Calculated properties

[r2SCAN] Mg5Pd6Sn [Cmmm]: avg. Bader vol. (Mg) = 5.6 Å3, avg. Bader vol. (Pd) = 24.5 Å3, avg. Bader vol. (Sn) = 18.2 Å3